First-principles data

We ran r²SCAN on Mn2MoSe4 (space group No. 1) and found that its hull distance is 239 meV per atom, its cohesive energy is 3.79 eV atom⁻¹, its density of states at the Fermi energy is 0.24 per eV per atom, its unrenormalized Sommerfeld coefficient γ0 is 3.99 mJ/(mol K²) and its calculated density is 5.59 g cm⁻³.
When PtCo3 (space group No. 221) ((110) biaxial strain, ε = -1.6%) is calculated with PBEsol+DMFT, the linear specific heat coefficient γ is 54.20 mJ/(mol K²).
We ran r²SCAN on MnAl3 (space group No. 136) and found that its hull distance is 90 meV per atom, its cohesive energy is 3.63 eV atom⁻¹, its density of states at the Fermi energy is 0.10 per eV per atom, its unrenormalized Sommerfeld coefficient γ0 is 0.92 mJ/(mol K²) and its calculated density is 3.47 g cm⁻³. Measurements on MnAl3 (phase not stated) find a density of 3.896 g/cm³ (X-ray).
We ran r²SCAN on Fe2Pd9Sb (space group No. 123) and found that its hull distance is 26 meV per atom, its cohesive energy is 4.29 eV atom⁻¹, its density of states at the Fermi energy is 0.56 per eV per atom, its unrenormalized Sommerfeld coefficient γ0 is 15.8 mJ/(mol K²), its calculated density is 10.98 g cm⁻³ and its E_form (SOC) is -0.218 eV atom⁻¹.
When Zr2VN2 (space group No. 12) is calculated with r²SCAN, the hull distance is 38 meV per atom, the cohesive energy is 6.65 eV atom⁻¹, the density of states at the Fermi energy is 0.38 per eV per atom, the unrenormalized Sommerfeld coefficient γ0 is 4.50 mJ/(mol K²) and the calculated density is 6.72 g cm⁻³.
When Ti2Ag (space group No. 139) is calculated with PBEsol+DMFT, the linear specific heat coefficient γ is 4.833 mJ/(mol K²).
When Sr3LaY3Te8 (space group R-3m) is calculated with r²SCAN+rVV10, the hull distance is 41 meV per atom, the cohesive energy is 4.68 eV atom⁻¹, the density of states at the Fermi energy is 0.32 per eV per atom, the unrenormalized Sommerfeld coefficient γ0 is 11.4 mJ/(mol K²), the calculated density is 5.43 g cm⁻³ and the E_form (SOC) is -1.799 eV atom⁻¹.
We ran r²SCAN on FeCo5Pt6 (space group No. 71) and found that its hull distance is 11 meV per atom, its cohesive energy is 5.38 eV atom⁻¹, its density of states at the Fermi energy is 0.71 per eV per atom, its unrenormalized Sommerfeld coefficient γ0 is 20.3 mJ/(mol K²), its calculated density is 15.61 g cm⁻³ and its E_form (SOC) is -0.171 eV atom⁻¹.